Simulation summary

Kr [P6₃/mmc]; DFT-LDA (remark: doubtful: it includes the strain energy of another functional's geometry); energy relative to fcc: 4.13 meV/atom